Crystal; Symmetry; Case; Functional; Remark; CBM effective mass [m_0]
LiZrNO; Pmmn; -; PBEsol; -; 0.67
BaSiBr6; Fm-3m; -; HSE06; -; 0.44
AlGePo; R-3m; -; r2SCAN+rVV10; -; 0.07
SrPuO2(TeO3)2; C2/m; -; r2SCAN+rVV10; -; 7.10
AgSnP; R3m; -; mBJ; -; 0.26
KHgRuBr6; P312; -; r2SCAN+rVV10; -; 3.20
CaGa2P2O7; R32; -; OFR2; -; 1.02
Rb2EuCdBi2; P-4m2; -; r2SCAN+rVV10; -; 0.52
C8H18N2O4; P-1; -; r2SCAN+rVV10; -; 2.80
Li2Au2SeS; Amm2; superlattice period 1 + 1; TM; -; 0.44
Ag3AsSe3; R3c; biaxially strained by -1.5% in the (0001) plane; r2SCAN; -; 0.36
NaCu2SbCl6; R-3; -; r2SCAN+rVV10; -; 0.88
C6H6BrN; P21/m; -; rVV10; doubtful; 3.19
TlNbOBr4; C2; nanosheet, 1-layer slab; r2SCAN+rVV10; -; 0.64
ZnVO3; P-1; -; r2SCAN+U; -; 3.10
RbKPb2P2; P3m1; -; r2SCAN; -; 0.19